C₇Sn (space group Cm, No. 8); MACE-MPA-0 (machine-learned potential); volume of the unit cell (16 atoms): 171.4 Å³
Ba₃SiSe₃SO (space group Cm, No. 8); LDA; volume of the unit cell: 503.8 Å³; number of formula units Z: 2
TaMo₃Se₈ (space group Pm, No. 6); r²SCAN+rVV10; volume of the unit cell: 250.2 Å³; number of atoms in the cell: 12
Tl₃AcBi₂Te₆ (space group C2/m, No. 12); r²SCAN+rVV10; volume of the unit cell: 874.1 Å³; number of formula units Z: 2; volume per atom: 36.42 Å³
YGa₃N₄ (space group P3m1, No. 156); PET-OMat-S (machine-learned potential); volume of the unit cell: 106.7 Å³; number of formula units Z: 1
MgY₂Au (space group P4/mmm, No. 123); HISS; volume of the unit cell (Z = 1): 100.7 Å³; volume per atom: 25.18 Å³
RbPbScBr6 (space group P-31c); r²SCAN+rVV10; volume of the unit cell (Z = 2): 663.7 Å³
MgCd₄Se₂Te₃ (space group R3m, No. 160); PET-OMat-S (machine-learned potential); volume of the unit cell (hexagonal axes): 999.7 Å³; number of formula units Z: 3
Sr3ZrHfTiO9 (space group Amm2); PET-OMAD-S (machine-learned potential); volume of the unit cell (Z = 2): 396.7 Å³
full-Heusler Na₂TlSb; r²SCAN; volume of the unit cell: 429.4 Å³; number of atoms in the cell: 16
H4MgZnO4 (space group C2/m); LDA; volume of the unit cell: 146.0 Å³; number of formula units Z: 2
B1 tantalum monocarbide; PBEsol; volume of the unit cell (Z = 4): 87.65 Å³
cuprous sulfate (space group Fddd, No. 70); r²SCAN+D4; volume of the unit cell (56 atoms): 685.8 Å³
Sr2PdPt (space group R3m); PBEsol; volume of the unit cell (hexagonal axes): 388.8 Å³; number of formula units Z: 3
La₂Zn₁₇ (space group R-3m, No. 166); PBEsol; volume of the unit cell (hexagonal axes, Z = 3): 907.3 Å³
Ba₂HfNbO₆ (space group Fm-3m, No. 225); PBEsol; volume of the unit cell: 554.4 Å³; number of formula units Z: 4
NbPd₄Au₃ (space group I4/mmm, No. 139); r²SCAN; volume of the unit cell: 258.8 Å³; number of atoms in the cell: 16; volume per atom: 16.18 Å³
SrBiS2Cl (space group C2/m); r²SCAN; volume of the unit cell (Z = 4): 587.7 Å³; volume per atom: 29.38 Å³
Zr₈Nb₇MoC₁₆ (space group P-1, No. 2); r²SCAN; volume of the unit cell: 384.3 Å³; number of atoms in the cell: 32
CoCu6 (space group R-3); EAM (force field); volume of the unit cell (hexagonal axes): 246.3 Å³; number of formula units Z: 3
ordered SrPdSb₀.₇₅As₀.₂₅ (space group Imm2, No. 44); optB88-vdW; volume of the unit cell (24 atoms): 650.1 Å³
potassium trifluorozincate fluoroperovskite; PBEsol+D3(BJ); volume of the unit cell (5 atoms): 65.11 Å³; volume per atom: 13.02 Å³
InBPSb (space group P3m1, No. 156); r²SCAN; volume of the unit cell (Z = 1): 87.42 Å³
Sc₃FeC₄ (space group Immm, No. 71); r²SCAN; volume of the unit cell: 179.4 Å³; number of formula units Z: 2; volume per atom: 11.21 Å³
CaLaY₂Te₄ (space group P2/m, No. 10); PBEsol; volume of the unit cell: 238.5 Å³; number of atoms in the cell: 8
Sb₂Se₂Te (space group R-3m, No. 166); PBE+D3(BJ); volume of the unit cell (hexagonal axes): 415.9 Å³; number of formula units Z: 3
RuIr₂Sn₇ (space group Fmm2, No. 42); r²SCAN; volume of the unit cell (Z = 8): 1667 Å³
ordered InGa₀.₅Al₀.₅O₃ (space group R3, No. 146); r²SCAN+rVV10; volume of the unit cell (hexagonal axes): 315.0 Å³; number of atoms in the cell: 30
InGaMgO₄ (space group Imma, No. 74); PET-OMat-S (machine-learned potential); volume of the unit cell (Z = 4): 337.4 Å³
In₃AlSbAs₃ (space group R3m, No. 160); HSE06; volume of the unit cell (hexagonal axes): 687.8 Å³; number of formula units Z: 3
rock-salt BaS (space group Fm-3m); optB88-vdW; volume of the unit cell: 264.1 Å³; number of atoms in the cell: 8
BaCaZr₂O₆ (space group Imm2, No. 44); PBE; volume of the unit cell: 285.7 Å³; number of formula units Z: 2